Task: estimate the HSE06 hybrid DFT result for ordered LiSrAs0.5P0.5 (space group #187).
Answer: computed minimum direct band gap 2.04 eV and computed band-gap energy (incl. SOC) 1.91 eV

Q: What does r2SCAN meta-GGA give for ordered Ta0.5Nb0.5V2 (space group #216)?
A: The lattice constant a is 7.113 Å, the crystal density is 8.815 g/cc and the mean NN distance is 2.659 Å.

Q: What does r2SCAN+rVV10 with HSE06 band edges give for a Te monovacancy (V_Te) in SrPTe3 (space group #14) (4e (0.12, 0.19, 0.95), under optimal growth conditions for forming this defect) (remark: further charges may be stable)?
A: The formation energy at the VBM for charge state 0 is 0.63 eV.

Task: estimate the r2SCAN meta-GGA result for Sn3Y5S (space group #193).
Answer: main component Vzz of the EFG tensor at Sn 11.1 ×10²¹ V/m², quadrupole asymmetry parameter for tin 0.02, main component Vzz of the EFG tensor at S -1.48 ×10²¹ V/m², quadrupole asymmetry parameter for sulfur 0.00, absolute value of the nuclear quadrupole coupling constant of sulfur 2.48 MHz and highest ν_NQR(S) 1.24 MHz

Task: estimate the r2SCAN+U+rVV10 result for MnSrTlCl6 (space group #147).
Answer: computed band-gap energy 1.1 eV

Q: What does r2SCAN+rVV10 give for SnInTe (space group #166) (at a temperature of 600 K)?
A: The frequency ω at which the normalized cumulative κL of 100 nm grains reaches 50% is 34 1/cm and the frequency ω at which the normalized cumulative κL of 100 nm grains reaches 90% is 61 1/cm.

Q: What does r2SCAN meta-GGA give for Zn2Au4Ag3 (space group #12)?
A: The ⟨ε2^inter⟩ (800–2500 nm) is 36.

Q: What does HSE06 + SOC give for electrons as charge carriers in Co5Ta4As5 (space group #82)?
A: The peak thermoelectric power factor per relaxation time at room temperature is 22 ×10¹⁰ W/(m K² s), the peak thermoelectric power factor per relaxation time at 600 K is 50 ×10¹⁰ W/(m K² s) and the peak thermoelectric power factor per relaxation time at 900 K is 73 ×10¹⁰ W/(m K² s).

Task: estimate the r2SCAN+rVV10 result for K3TeCl (space group #62).
Answer: volume per atom 38 Å^3/atom

Q: What does r2SCAN meta-GGA give for Ga4NiTi5 (space group #123)?
A: The bulk modulus B0 is 131 GPa.

Q: What does r2SCAN meta-GGA give for Si11As4 (space group C2/m)?
A: The formation enthalpy is 0.0 eV atom⁻¹.

Task: estimate the r2SCAN+U result for CrNbO4 (space group I41md).
Answer: E_above_hull 8 meV atom⁻¹ and crystal density 5.30 g/cc

Q: What does HISS+SOC give for the (110) SnGa2Te surface (space group #122) (8.7 Å thick film)?
A: The computed band-gap energy is 1.0 eV.

Q: What does r2SCAN meta-GGA give for CuMgO2 (space group I41/amd) (at 300 K)?
A: The frequency ω at which the normalized cumulative κL of 100 nm grains reaches 50% is 147 1/cm and the frequency ω at which the normalized cumulative κL of 100 nm grains reaches 90% is 396 1/cm.

Task: estimate the r2SCAN+rVV10 result for C2/m CuAl(001) on Fm-3m Pd(100).
Answer: work of separation 5.24 J/m2, smallest cross-interface atomic separation 2.42 Å and ΔΦ (CuAl relative to Pd) -1.30 eV

Task: estimate the r2SCAN+U+rVV10 result for VCeI6 (space group #162).
Answer: main component Vzz of the EFG tensor at V 0.84 ×10²¹ V/m², quadrupole asymmetry parameter for vanadium 0.00, absolute value of the nuclear quadrupole coupling constant of vanadium 1.06 MHz, highest ν_NQR(V) 0.227 MHz, main component Vzz of the EFG tensor at I -20.2 ×10²¹ V/m² and quadrupole asymmetry parameter for iodine 0.74

Q: What does HSE06+D3 give for GaTlNa2Po4 (space group #82)?
A: The formation enthalpy is -0.3 eV atom⁻¹.

Q: What does HISS give for the (001) AlWO4 surface (space group #14) (10.0 Å thick film) (remark: doubtful)?
A: The surface electron affinity χ is 4.5 eV.

Task: estimate the r2SCAN meta-GGA result for Hf6NiGa2 (space group P-62m).
Answer: ε2 at 3 eV excluding the intraband (Drude) term 14 and ε2 at 5 eV excluding the intraband (Drude) term 9.4

Q: What does DFT-LDA give for ordered InSe0.75S0.25 (space group #160) (external pressure of 2 GPa)?
A: The volume per atom is 26 Å^3/atom.

Q: What does r2SCAN+U give for TiFe2Sr3O9 (space group #164) (remark: metallic, and in good metals electrons carry most of the heat)?
A: The bulk/shear modulus ratio is 1.61, the longitudinal sound velocity is 7.56 km s⁻¹, the transverse sound velocity is 4.41 km s⁻¹, the average sound velocity is 4.89 km s⁻¹, the TD is 643 K and the theoretical minimum κL is 1.8 W m⁻¹ K⁻¹.

Q: What does HSE06 hybrid DFT give for the (010) thallium mononitrate-III surface (top layer a half-occupied layer of Tl, then O, N2O4, O, 2 Tl and O, from the bulk band edges)?
A: The surface electron affinity χ is 2.4 eV.

Task: estimate the r2SCAN meta-GGA result for HfSnP2O8 (space group #12).
Answer: hafnium 5d occupation number per atom 1.7, mean energy of the filled hafnium 5d states measured from the valence band edge -4.85 eV, tin 5s occupation number per atom 1.9, mean energy of the filled tin 5s states measured from the valence band edge -3.34 eV, tin 5p occupation number per atom 0.8 and mean energy of the filled tin 5p states measured from the valence band edge -4.01 eV

Task: estimate the HSE06 hybrid DFT result for B substituting for Ge at the Al(001)/Ge(001) interface (1.55×10¹⁴ cm⁻²) (remark: the reference site may not be converged; an idealized interface; the same calculation in r2SCAN failed its lab check).
Answer: interface segregation energy E_seg with respect to bulk Ge -0.44 eV

Task: estimate the r2SCAN+rVV10 shifted to the HSE06 gap result for C10H2Cl4F3NO2 (space group #2).
Answer: refractive index in the long-wavelength limit 1.81, optical permittivity ε_opt 3.28, n at 589 nm 1.88, birefringence in the long-wavelength limit 0.483, birefringence Δn at 589 nm 0.558 and Abbe's number 14

Q: What does r2SCAN meta-GGA give for Ti2MnCaN4 (space group #63)?
A: The average Bader charge of Ca is 1.46 e, the average Bader charge of Mn is 1.23 e, the average Bader charge of Ti is 1.95 e and the average Bader charge of N is -1.65 e.

Q: What does r2SCAN meta-GGA give for Cu2La2Ba4O9 (space group #118)?
A: The me* (DOS) is 8.9 mₑ, the conduction band effective density of states Nc at room temperature is 6.6e+20 per cm³, the ΔE to next CB (same spin) is 0.00 eV, the effective mass of holes is 1.2 mₑ, the DOS effective mass m*_DOS (holes) is 5.5 mₑ and the effective density of states in the valence band at room temperature is 3.3e+20 per cm³.

Task: estimate the HSE06 + SOC result for p-type carriers in ordered Sr0.5Ca0.5TiO3 (space group #26).
Answer: thermoelectric power (TEP) at 600 K with doping of 1e+18 per cubic centimetre 835 uV/K, thermoelectric power (TEP) at 600 K with doping of 1e+19 per cubic centimetre 637 uV/K, thermoelectric power (TEP) at 600 K with doping of 1e+20 per cubic centimetre 439 uV/K and thermoelectric power (TEP) at 600 K with doping of 1e+21 per cubic centimetre 244 uV/K

Q: What does r2SCAN meta-GGA give for Be2ZnTe3 (space group #9)?
A: The Te a-axis RMS displacement at 298 K is 0.088 Å, the Te rms displacement from equilibrium along b, ⟨u_b²⟩^(1/2), at 298 K is 0.088 Å and the u_rms of Te along c at 298 K is 0.089 Å.

Task: estimate the MEAM (force field) result for Cu3Au-type Ni3Mn (-2% [110] uniaxial strain).
Answer: lowest q = 0 optical phonon frequency ν_opt (minus sign if imaginary) 211.1 1/cm

Q: What does r2SCAN meta-GGA give for hafnium digermanide (space group #180)?
A: The small-sphere absorption in water over the 400–700 nm range is 11 μm²/μm³ and the small-sphere absorption in water over the 700–1350 nm range is 4.3 μm²/μm³.

Task: estimate the r2SCAN meta-GGA result for In5Zn3 (space group #65).
Answer: plasma frequency 9.43 eV, r.m.s. Fermi speed 14.2 ×10⁵ m/s, product of resistivity and mean free path 8.26 ×10⁻¹⁶ Ω m², lowest Drude plasma frequency 9.06 eV, highest plasma frequency ωp in any direction 9.70 eV and ρλ along the most favorable axis 7.84 ×10⁻¹⁶ Ω m²